Simulation summary

crystal  space group  method  result
S4Zn2Zr  #156  r2SCAN+rVV10  cell volume 291.8 Å³; number of atoms in the cell 14
Si3C2Ge  C2221  DFT-PBE  cell volume 327.0 Å³; number of formula units Z 4; volume per atom 13.62 Å³
AlLu3O6  #36  DFT-PBEsol  conventional cell volume 489.3 Å³; number of formula units Z 4
PrScSb  I4/mmm  PET-OMat-S (machine-learned potential)  unit cell volume (Z = 4) 335.8 Å³